{"formula": "Sr2Pt3O9", "sg": "I23", "xc": "r²SCAN", "bulk modulus B_0 [GPa]": 72}
{"formula": "K2Cd2Si2O7", "sg": "P-31m", "xc": "r²SCAN", "principal EFG component V_zz at the K site [×10²¹ V/m²]": -4.07, "asymmetry parameter of the electric field gradient at K": 0.00, "K quadrupolar coupling magnitude [MHz]": 5.93, "highest K NQR frequency [MHz]": 2.97, "principal EFG component V_zz at the Cd site [×10²¹ V/m²]": -1.20, "asymmetry parameter of the electric field gradient at Cd": 0.00}
{"formula": "monoclinic Ba6Bi2SbAt3", "sg": "#12", "xc": "r2SCAN+rVV10", "convex hull distance ΔE_hull [meV/atom]": 0.0, "calculated density [g/cc]": 5.84, "ΔH_f (incl. SOC) [eV/atom]": -1.459}
{"formula": "anatase (TiO2)", "case": "magnesium–yttrium defect pair (MgTi–YTi)", "xc": "HSE06", "transition level ε(-1/-3) measured from the VBM [eV]": 1.45, "transition level ε(-1/-3) measured down from the CBM [eV]": 2.19}
{"formula": "hexagonal Ni2Ta9Se6", "sg": "#189", "xc": "r²SCAN", "unscreened Drude plasma energy [eV]": 1.37, "minimum principal-axis bare plasma energy ħω_p,min [eV]": 0.58, "lowest plasmon frequency [eV]": 20.73, "α_s (opaque sample) [%]": 51, "visible transmittance T_vis at a film thickness of 10 nm [%]": 30, "hyperbolic bandwidth [eV]": 0.00}
{"formula": "monoclinic CrP2O7", "sg": "#14", "xc": "HSE06", "computed E_g [eV]": 1.92}
{"formula": "orthorhombic MgSeO3", "sg": "#62", "case": "chlorine incorporated on the oxygen sublattice (ClO), Wyckoff position 8d at (0.18, 0.08, 0.36)", "xc": "r2SCAN with HSE06 band edges", "300 K emission peak width (FWHM) for capture of a VBM hole by the 0 charge state [eV]": 0.65}
{"formula": "monoclinic Mn2SnS4", "sg": "#10", "xc": "r²SCAN", "Drude plasma energy ħΩ_p [eV]": 2.11, "root-mean-square Fermi velocity [×10⁵ m/s]": 4.21, "ρλ [×10⁻¹⁶ Ω m²]": 52.9, "smallest principal plasma frequency [eV]": 1.91, "maximum plasma energy ħω_p [eV]": 2.22, "ρλ product along the best axis [×10⁻¹⁶ Ω m²]": 47.0}